Computed values

Q: What does HISS give for rock salt CdO (biaxial ε_∥ = +1.2%, (001) plane)?
A: The lowest q = 0 optical phonon frequency ν_opt (minus sign if imaginary) is 223.3 cm⁻¹.

Q: What does r2SCAN+D3(BJ)-ATM give for KCuSe (space group Cmcm)?
A: The lowest q = 0 optical phonon frequency ν_opt (minus sign if imaginary) is 32.53 cm⁻¹, the average electronic part of the relative permittivity is 3.775 and the n_avg (long-wavelength limit, mean over directions) is 1.943.